Simulation summary

Compound; Symmetry; Theory; Result
sphalerite zinc telluride; -; LDA+U; "volume of the conventional unit cell 213.9 Å³; number of formula units Z 4; volume per atom 26.74 Å³"
Rb2Au2SeTe; Amm2; PBEsol; "volume of the conventional unit cell 416.4 Å³; number of formula units Z 2"
W4CuSi7; P4mm; r2SCAN; "volume of the conventional unit cell 161.5 Å³; number of atoms in the cell 12; volume per atom 13.46 Å³"
AgAl; Cmcm; PET-OMAD-S (machine-learned potential); "volume of the conventional unit cell 131.6 Å³; number of formula units Z 4"